With r2SCAN+rVV10, we obtain for Yb (111)/LaCu₂ (0001) a work of separation of 2.49 J/m2, a closest atomic contact across the interface of 2.70 Å and a contact potential V_c of -1.44 eV.

With r2SCAN+rVV10, we obtain for MgCl₂·12H₂O [P2₁/c, #14] a hole effective mass at 14° from the normal to the ab plane of 29 m0 and a hole effective mass along the b axis of 29 m0.

With r2SCAN, we obtain for InSi₁₈As₆ [P3̄1m, #162] a magnetic moment per atom of 0.00 μ_B/atom.

With r2SCAN, we obtain for SbP3O9 [Cc] a Pugh ratio (K/G) of 2.06, a speed of longitudinal sound waves of 4.84 km/s, a shear wave velocity of 2.63 km/s, a mean sound velocity v_m of 2.93 km/s, a θ_D of 355 K and a minimal lattice thermal conductivity (k_min) of 0.93 W m⁻¹ K⁻¹.

With r2SCAN+rVV10, we obtain for an Ag₂GeSeS₂(100) slab [Cmc2₁, #36] a surface ionization potential (IP) of 5.75 eV.

Calculations on CdPd₃S₄ [P4₂/m, #84] with r2SCAN+rVV10 yield a density ρ of 6.21 g/cm³, a decomposition energy ΔE_d (compound minus competing phases) of 101 meV atom⁻¹ and a cohesive energy (E_coh) of 3.81 eV atom⁻¹.

Calculations on FePd₇ [Fm3̄m, #225] with TM yield a density of states within about 0.2 eV of the Fermi energy of 1.198 states/eV per atom, a spin polarization near E_F of -41.32 % and a largest atomic spin magnetic moment of 3.358 μ_B.

With HSE06 + SOC, we obtain for Ba₅Bi₂OSe [P4/mmm, #123] an intrinsic Seebeck coefficient at 300 K with DOS scattering of 224 μV/K, an intrinsic Seebeck coefficient at 600 K with DOS scattering of 141 μV/K and an intrinsic Seebeck coefficient at 900 K with DOS scattering of 130 μV/K.

Calculations on ZrTeSe₄ [C2/m, #12] (-3% equibiaxial strain in (100)) with LDA yield a calculated E_g (direct) of 0.514 eV.

With r2SCAN, we obtain for SrNiPdP₂ [I4̄m2, #119] a ratio of absorption cross-section to particle volume for a small sphere suspended in water at wavelengths of 400 to 700 nm of 19 μm²/μm³ and a ratio of absorption cross-section to particle volume for a small sphere suspended in water at wavelengths of 700 to 1350 nm of 9.9 μm²/μm³.

Calculations on LaSc₅Al₃ [P6₃/mcm, #193] with r2SCAN yield a magnetic moment per atom of 0.00 μ_B/atom.

With r2SCAN, we obtain for ZrNbMo₂ [P4/mmm, #123] a Nb quadrupolar coupling constant C_Q (absolute value) of 6.28 MHz, a highest Nb NQR frequency of 1.05 MHz, an EFG V_zz (Mo) of 0.96 ×10²¹ V/m², a Mo-site field-gradient asymmetry parameter of 0.00, a Mo quadrupolar coupling constant C_Q (absolute value) of 0.511 MHz and a highest Mo NQR frequency of 0.153 MHz.